Calculated properties

compound & symmetry & case & method & remark & valence band maximum below the vacuum level [eV] \\
\hline
(10-11)-oriented SrAg₂S₂ surface & P-3m1 & outermost layer Ag, subsurface S, from the bulk band edges & r2SCAN & - & 4.7 \\
(010)-oriented TaVO₄ surface & C2/m & outermost layer a half layer of TaVO₄, subsurface TaVO₄, from the bulk band edges & r2SCAN+U & - & 5.1 \\
silicon disulfide & - & ultrathin sheet, bilayer, parallel stacking, S over S & PBEsol+D3(BJ) & - & 6.3 \\
(11-20)-oriented cesium hexafluoroaurate surface & R-3m & d_slab = 16.1 Å & TM & - & 8.7 \\
Pd(SeO3)2 & P21/c & (011) surface, ending in O over Se and O, from the bulk band edges & HSE06 & - & 9.8 \\
(021)-oriented MnF₅ surface & P2₁ & outermost layer F (out of MnF₄), subsurface a half layer of F, a half layer of F, Mn (out of MnF), a half layer of F and F, from the bulk band edges & r2SCAN+rVV10 & The electron affinity lies outside the usual range, so it may be wrong & 9.9 \\
ScInW2O8 & P-3m1 & (01-12) surface, ending in O over O, from the bulk band edges & HSE06 & - & 7.5 \\
(11-1)-oriented SnSi₂O₆ surface & C2/c & outermost layer O, subsurface Si, from the bulk band edges & HSE06 & - & 9.7 \\
Ag2FeSnSe4 & Pmn21 & (110) surface, ending in FeSe over Se, from the bulk band edges & r2SCAN+rVV10 & - & 5.2 \\
(001)-oriented Ca₂ScWO₆ surface & P2₁/c & outermost layer 2 O, subsurface ScW, from the bulk band edges & r2SCAN+U & - & 3.9 \\
(010)-oriented distrontium cerate surface & Pbam & outermost layer O, subsurface Sr, from the bulk band edges & HSE06 & - & 5.0 \\
(10-11)-oriented Cu₃TaTe₃Se surface & R3m & outermost layer a half layer of Cu, subsurface 2 Te, from the bulk band edges & HSE06 & - & 4.6 \\
Mg2TiO4 & P4122 & (100) surface, ending in half a plane of O over 2 Mg, from the bulk band edges & HSE06 & - & 6.7 \\
(101)-oriented bismuth(III) selenide surface & P2₁/m & outermost layer Bi₂Se₃, subsurface Bi₂Se₃, from the bulk band edges & r2SCAN+rVV10 & - & 5.5 \\
(011)-oriented silver metasilicate surface & P2₁2₁2₁ & - & r2SCAN & - & 5.5 \\
(01-12)-oriented huntite-type YAB surface & - & outermost layer O, subsurface AlBO (out of YAlB₂O₂), O and O, from the bulk band edges & r2SCAN & - & 7.7 \\
HfPt₂Se₃Te₃ & Cm & ultrathin sheet, 1-layer slab & r2SCAN+D3(BJ) & doubtful & 4.8 \\
Li2TeI6 & - & Se substituting for Te in a sheet, 1 in 7 & PBEsol & - & 6.4 \\
(0001)-oriented ordered W₀.₅Mo₀.₅S₂ surface & P-6m2 & outermost layer S, subsurface W, from the bulk band edges & HSE06 & - & 5.6 \\
(11-20)-oriented InAl₄N₂P₃ surface & R3m & d_slab = 7.3 Å & r2SCAN+rVV10 & - & 5.5 \\
La2CoFeO6 & R-3 & (10-11) surface, ending in half a plane of LaO over O and Co, from the bulk band edges & r2SCAN+U & - & 5.2 \\
(0001)-oriented NaTmS₂ surface & R-3m & outermost layer a half layer of Na, subsurface S, from the bulk band edges & HSE06 & 4f levels left out & 3.6 \\
(010)-oriented SrY₄Si₃O₁₃ surface & P2₁/m & - & r2SCAN & - & 5.5 \\
HgGa4P4Se & R3m & (0001) surface, ending in half a plane of Hg over P, from the bulk band edges & HSE06 & - & 4.4 \\